With r2SCAN meta-GGA, we obtain for AsMn<sub>3</sub>Sn (P-4m2) a net magnetization of 0.00 Bohr magnetons per atom.
Calculations on S<sub>8</sub>TiV<sub>4</sub> (P6<sub>3</sub>/mmc) with r2SCAN meta-GGA yield a net magnetization of 0.02 Bohr magnetons per atom.
Calculations on NbSi<sub>2</sub>TaY<sub>2</sub> (P-4m2) with r2SCAN meta-GGA yield a net magnetization of 0.22 Bohr magnetons per atom.
With r2SCAN+rVV10, we obtain for NiPuRbSe<sub>3</sub> (P2<sub>1</sub>/m) a net magnetization of 0.00 Bohr magnetons per atom.